Computed values

Within r2SCAN+rVV10, KGaSb4 [Pnma, orthorhombic] is found to have a G of 18.6 GPa, an elastic modulus (E) of 45.2 GPa, a Poisson's ratio σ of 0.21, a mass density of 5.08 g/cm3, a bulk modulus (K) of 25.1 GPa and a universal anisotropic index of 0.39.
Na2HPO3·5H2O [Pmn2_1, orthorhombic] was studied in r2SCAN+rVV10, where its hull distance equals 10 meV atom⁻¹, its cohesive energy E_c equals 3.85 eV atom⁻¹ and its mass density equals 1.77 g/cm3.